Computed values

When AgBiGe$_2$S$_6$ in C2/c is calculated with r²SCAN, the energy spacing of the two uppermost valence bands is 0.11 eV.

When NpOCl in R-3m is calculated with r2SCAN+rVV10, the in-plane (ab) hole effective mass is 7.4 m_0 and the c-axis hole effective mass is 45 m_0.

We ran r²SCAN on Mn$_8$CoNi$_3$Al$_4$ in P$\bar{4}$3m and found that its calculated E$_{gap}$ is 0.00 eV.

We ran HSE06 + spin-orbit coupling on electrons in Cu$_2$HgGeTe$_2$S$_2$ in Fmm2 and found that its thermopower S with 1e+18 carriers/cm³ at 300 K is -303 μV/K, its thermopower S with 1e+19 carriers/cm³ at 300 K is -129 μV/K and its thermopower S with 1e+20 carriers/cm³ at 300 K is -44 μV/K.

We ran r²SCAN on CuPtF$_6$ in P$\bar{1}$ and found that its elastic stiffness constant C$_{44}$ is 19.9 GPa, its elastic stiffness constant C$_{55}$ is 45.2 GPa, its elastic stiffness constant C$_{66}$ is 26.7 GPa, its elastic stiffness constant C$_{14}$ is 4.2 GPa, its elastic stiffness constant C$_{15}$ is -9.2 GPa and its elastic stiffness constant C$_{16}$ is -9.2 GPa.

We ran SevenNet-0 (machine-learned potential) on TaNbRu3Co3 in P4mm and found that its lowest Γ-point phonon frequency excluding acoustic modes (imaginary reported as negative) is 76.98 cm⁻¹.

We ran r²SCAN on Na2MgZnF6 in P21/c and found that its ΔH$_f$ is -3.14 eV per atom.

We ran r2SCAN+rVV10 shifted to the HSE06 gap on Cs3Cd2GeBr9 in P-3m1 and found that its long-wavelength refractive index is 2.07, its electronic part of the relative permittivity (ε$_{el}$) is 4.28, its 589 nm refractive index is 2.22, its static electronic birefringence is 0.001, its refractive-index anisotropy at 589 nm is 0.002 and its energy at which direct absorption first reaches 1 per micrometre is 2.94 eV.

We ran PBEsol on BiSb$_3$O$_8$ in C2 (+2% equibiaxial strain in (001)) and found that its lowest Γ-point phonon frequency excluding acoustic modes (imaginary reported as negative) is 51.99 cm⁻¹, its average ε$_∞$ is 5.617 and its zero-frequency electronic refractive index (directional average) is 2.370.

We ran r2SCAN+U on CsWH$_2$F$_8$ in P$\bar{1}$ and found that its magnetic moment at the W site is 0.42 Bohr magnetons.

We ran r2SCAN+rVV10 on C$_{15}$H$_{15}$MnN$_5$O$_4$ in P$\bar{1}$ and found that its energy above the hull (EAH) is 192 meV atom⁻¹, its cohesion energy is 5.02 eV per atom and its calculated density is 1.70 g/cm3.

We ran r2SCAN+rVV10 on a-Se$_{54}$S$_{30}$Ge$_{16}$ (remark: a learned potential made the glass) and found that its mass density (ρ) is 3.53 g/cm3.

We ran HSE06 on ordered Ba$_{1.5}$Sr$_{0.5}$Ag$_2$Se$_3$ in Cm (-0.5% equibiaxial strain in (100)) (remark: without LO-TO splitting) and found that its highest Γ-point phonon frequency is 173 cm⁻¹.

We ran r²SCAN on L12 TaRh$_3$ (shear strain of +6.75% between the [110] and [001] directions) (remark: without LO-TO splitting) and found that its highest Γ-point phonon frequency is 264 cm⁻¹.

When a defect pair of beryllium incorporated on the silicon sublattice and a hydrogen interstitial (Be$_\text{Si}$–H$_\text{i}$) in 4H-SiC in P6$_3$mc is calculated with HSE06 (remark: shallow levels aren't counted), the highest thermodynamically stable charge state is 0 e and the minimum stable defect charge q is -1 e.

We ran r²SCAN on LaNiRhSnP in P4/nmm and found that its real relative permittivity (n² − k²) at 633 nm is 3.2 and its ε″(633 nm) is 19.

When AlGaN$_2$ (000$\bar{1}$) with a FeB$_4$ overlayer is calculated with r²SCAN, the interfacial energy is 1.68 J/m².

We ran HSE06 + spin-orbit coupling on electrons in rock-salt LaAs in Fm-3m and found that its maximum power factor divided by relaxation time at 300 K is 5.2 ×10¹⁰ W/(m K² s), its maximum power factor divided by relaxation time at 600 K is 17 ×10¹⁰ W/(m K² s) and its maximum power factor divided by relaxation time at 900 K is 33 ×10¹⁰ W/(m K² s).

We ran r2SCAN+rVV10 on ordered In$_{0.25}$Ga$_{0.75}$P$_{0.25}$Sb$_{0.75}$ in P3m1 (uniaxial strain ε = -3% along [1$\bar{1}$00]) and found that its average volume per atom is 27.4 Å^3/atom.

When Dy$_3$CuGeS$_7$ in P6$_3$ is calculated with r²SCAN, the average LO phonon energy is 31 meV.

When a LiYSiO$_4$(0 1 1) slab in P2$_1$/c (outermost layer Li, subsurface O, from the bulk band edges) is calculated with r²SCAN, the surface IP is 6.05 eV.

We ran r²SCAN on Ca$_2$MnPt$_2$ in Immm and found that its absolute value of the nuclear quadrupole coupling constant of manganese is 71.4 MHz and its highest Mn NQR frequency is 19.7 MHz.

We ran r2SCAN+U on MgMnInO$_4$ in P4$_1$22 and found that its shear modulus μ is 56.9 GPa, its Young modulus is 152 GPa, its Poisson's coefficient ν is 0.34, its calculated density is 5.29 g/cm3, its bulk modulus −V(∂P/∂V) is 156 GPa and its universal anisotropic index is 1.8.

When Rb$_2$Li$_2$ZrTe$_4$ in C222 is calculated with r2SCAN+rVV10, the energy spacing of the two uppermost valence bands is 0.84 eV.

When CsGaS$_3$ in P2$_1$/c is calculated with r2SCAN+rVV10, the Pugh's ratio B/G is 1.95, the longitudinal acoustic velocity is 2.80 km s⁻¹, the transverse acoustic velocity is 1.55 km s⁻¹, the average sound velocity is 1.72 km s⁻¹, the Debye temperature (Θ$_D$) is 169 K and the minimum lattice thermal conductivity κ$_{min}$ is 0.35 W/(m·K).

When V$_{12}$CuGa$_3$ in Pmmm is calculated with r²SCAN, the magnetization M is 0.00 Bohr magnetons per atom.

When a-Te$_{80}$Si$_{12}$Ge$_8$ is calculated with r2SCAN+rVV10 (remark: a learned potential made the glass; its conductivities tend to be high), the minimum thermal conductivity κ$_{min}$ at 300 K from the Cahill model is 0.23 W/(m·K), the Cahill-Pohl minimum thermal conductivity at high temperature is 0.23 W/(m·K), the speed of sound (longitudinal) is 2.12 km s⁻¹ and the v$_T$ is 1.17 km s⁻¹.

When Li on Zn's site in Ba2ZnBi2 in Ibam is calculated with DD-RSH-CAM, the charge-state transition level (0/1-) referenced to the VBM is 0.01 eV and the charge-state transition level (0/1-) under the CBM is 0.57 eV.

We ran r2SCAN+rVV10 on C$_{12}$H$_{14}$N$_2$O$_4$Zn in P$\bar{1}$ and found that its energy above the hull (EAH) is 227 meV atom⁻¹, its cohesion energy is 4.76 eV per atom and its calculated density is 1.70 g/cm3.

When Ba$_2$Cu$_2$O$_5$ in Pna2$_1$ is calculated with r2SCAN + spin-orbit coupling (remark: The undoped crystal's own electrons and holes change the coefficient by 10 μV/K or more up to 10¹⁹ per cm³ at 900 K, and the second set's often at heavier doping and lower temperature too. Those values, of which some even have their sign reversed, hang on the gap, and on giving electrons and holes the same relaxation time. r2SCAN usually makes a gap too narrow; The holes are so heavy that they may hop rather than move in bands, which the calculation assumes), the undoped Seebeck coefficient at 900 K in the density-of-states scattering model is -723 μV/K.

We ran HSE06 on NbCo$_3$S$_4$ in P$\bar{4}$3m (remark: not the ground state) and found that its magnetization M is 0.75 Bohr magnetons per atom.

When a film of monoclinic Al$_2$Ge$_2$O$_7$ (110) on rhombohedral CsGeI$_3$ (11$\bar{2}$0) is calculated with r2SCAN+rVV10, the work per unit area to separate the interface into two free surfaces is 0.435 J/m², the shortest film–substrate distance is 2.60 Å and the interface dipole Δ is 1.55 eV.